Simulation summary

Sr₄CaO(O₂)₄ in I4/mmm, No. 139
functional: PBEsol, on the structure from HSE06, of the electrons alone, at long wavelengths
refractive index in PBEsol: 1.863
birefringence in PBEsol: 0.059